At the r2SCAN+U+rVV10 level, CrC3O6 (space group P-1) (remark: the magnetic order is undecided) shows a net magnetic moment of 0.00 μB per formula unit.
At the r2SCAN meta-GGA level, FeCoNi3 (space group Cmcm) shows a net magnetic moment of 6.93 μB per formula unit.
According to MS2, lithium manganese vanadium fluoride (LiMnVF6) (space group P4_2nm) (remark: other calculations of this phase find no net moment) has a net magnetic moment of 7.00 μB per formula unit.
According to PBE+U, V2K2B2O7 (space group P-31c) has a net magnetic moment of 0.00 μB per formula unit.
At the r2SCAN meta-GGA level, BaBS3 (space group P2_1/c) shows a net magnetic moment of 0.00 μB per formula unit.
At the r2SCAN meta-GGA level, Be4HgTeSe3 (space group P3m1) shows a net magnetic moment of 0.00 μB per formula unit.
At the r2SCAN meta-GGA level, barium yttrium vanadium oxide (Ba2YV3O8) (space group Cmmm) (remark: another spin order may be lower) shows a net magnetic moment of 5.98 μB per formula unit.
According to B3LYP, L12 Rh3Ta has a net magnetic moment of 0.00 μB per formula unit.